{"compound": "rhombohedral AlGaSe6Zn3", "space_group": "R3, rhombohedral", "system": "selenium vacancy (V_Se), at (0, 0, 0.29), Wyckoff 3a", "method": "r2SCAN with HSE06 band edges", "remark": "further charges may be stable", "zero phonon line (hole capture at charge +1) [eV]": 1.66, "relaxation energy (hole capture at charge +1) [eV]": 1.66, "mean phonon energy (hole capture at charge +1) [meV]": 14, "lower bound on the Huang Rhys factor (hole capture at charge +1)": 119.0, "classical barrier to nonradiative capture (hole capture at charge +1) [eV]": 0.00}
{"compound": "2H-MoS2", "space_group": "P63/mmc", "system": "interstitial Co", "method": "HSE", "remark": "further charges may be stable", "zero phonon line (hole capture at charge 0) [eV]": 1.19, "mean phonon energy (hole capture at charge 0) [meV]": 42}